Computed values

r²SCAN with the coupling to phonons run on LaPt8As2 (C2/m, no. 12) finished: r2SCAN Sommerfeld coefficient = 15.32 mJ/(mol K²)
r²SCAN with the coupling to phonons run on Zn4GaAl7 (P3m1, no. 156) finished: r2SCAN Sommerfeld coefficient = 14.76 mJ/(mol K²)
r²SCAN with the coupling to phonons run on 1H-CaAlSi (P-6m2) finished: r2SCAN Sommerfeld coefficient = 4.16 mJ/(mol K²)
r²SCAN with the coupling to phonons run on CoPdAs (P-62m, no. 189) finished: r2SCAN Sommerfeld coefficient = 2.39 mJ/(mol K²)